r²SCAN gives tetragonal ScMg2Sb in P4/mmm a room-temperature resistivity of 18.3 μΩ·cm.
r²SCAN gives hexagonal ZrCuSn in P-6m2 (remark: doubtful) a room-temperature resistivity of 134.3 μΩ·cm.
PBEsol gives Co3CuN in Pm-3m a room-temperature resistivity of 47.0 μΩ·cm.
r²SCAN predicts that orthorhombic ScZr2 in Cmcm has a room-temperature resistivity of 53.0 μΩ·cm.
PBEsol predicts that trigonal Hf4Ga2CN in P-3m1 has a room-temperature resistivity of 27.3 μΩ·cm.
PBEsol predicts that Sc2Zr2Au in I4/mmm has a room-temperature resistivity of 57.8 μΩ·cm.
r²SCAN gives orthorhombic Sr10Si10O in Immm a room-temperature resistivity of 390.0 μΩ·cm.
PBEsol + spin-orbit coupling predicts that hexagonal SrPt5 in P6/mmm has a room-temperature resistivity of 23.0 μΩ·cm.
r²SCAN gives W4MoC5 in Amm2 a room-temperature resistivity of 12.1 μΩ·cm.
PBEsol predicts that Ba3La in Fm-3m has a room-temperature resistivity of 41.9 μΩ·cm.
r²SCAN predicts that orthorhombic Y2Pt2Ag in Immm (on the lattice of Y2Pt2Cu) has a room-temperature resistivity of 27.0 μΩ·cm.
r²SCAN gives MgZnGa2 in Pnma a room-temperature resistivity of 17.6 μΩ·cm.